Calculated properties

When V₂MnCu₆F₁₈ in P3̄m1, No. 164 is calculated with PBE+U, the unit cell volume (Z = 1) is 351.8 Å³ and the volume per atom is 13.03 Å³.
When anti-Th3P4-type La₄Sb₃ is calculated with DFT-r2SCAN, the unit-cell volume (Z = 4) is 918.6 Å³.
We ran SevenNet-l3i5 (machine-learned potential) on CrMo₈ in I4/mmm, No. 139 and found that its volume of the conventional unit cell (Z = 2) is 278.5 Å³.
We ran DFT-r2SCAN on Zn₂₃SiS₂₄ in Cm, No. 8 and found that its cell volume V (96 atoms) is 1898 Å³.
When In3W4Se11 in P321 is calculated with vdW-DF3-opt2, the conventional cell volume is 855.4 Å³ and the number of formula units Z is 2.
We ran HISS on Ru₄Mo₃Ti in P6̄m2, No. 187 and found that its conventional cell volume is 113.4 Å³, its number of formula units Z is 1 and its volume per atom is 14.17 Å³.
We ran DFT-r2SCAN on ScBiO₄ in Pca2₁, No. 29 and found that its volume of the unit cell (Z = 4) is 323.3 Å³.
When CoSbS (cobalt sulfoantimonide) in P2₁3, No. 198 is calculated with DFT-PBE, the cell volume V is 200.0 Å³ and the number of atoms in the cell is 12.
When MgLi2In in Fm-3m is calculated with DFT-r2SCAN, the cell volume V is 298.2 Å³ and the number of formula units Z is 4.
We ran DFT-HSE06 on AcRbS₂ in P6₃/mmc, No. 194 and found that its unit-cell volume is 264.3 Å³, its number of formula units Z is 2 and its volume per atom is 33.04 Å³.
We ran DFT-PBEsol on AuPO₄ (gold(III) phosphate) in I4̄, No. 82 and found that its unit-cell volume (Z = 2) is 150.5 Å³.
We ran DFT-PBEsol on ScAlN2 in P3m1 and found that its unit cell volume is 49.06 Å³, its number of formula units Z is 1 and its volume per atom is 12.27 Å³.
We ran DFT-HSE06 on ordered Cs₀.₅Rb₀.₅NiF₃ in Fm3̄m, No. 225 and found that its conventional cell volume (40 atoms) is 572.4 Å³.
We ran r²SCAN+rVV10 on In₂SbTe₅ in P1, No. 1 and found that its unit cell volume is 2832 Å³ and its number of atoms in the cell is 80.
We ran vdW-DF2 on FrCu3S2 in P-3m1 (remark: doubtful: it relaxed to a cell whose proportions differ from the given one's by over 8%) and found that its unit cell volume is 185.0 Å³ and its number of formula units Z is 1.
We ran DFT-PBEsol on InFe₄Ti in F4̄3m, No. 216 (remark: doubtful) and found that its unit cell volume is 306.9 Å³, its number of atoms in the cell is 24 and its volume per atom is 12.79 Å³.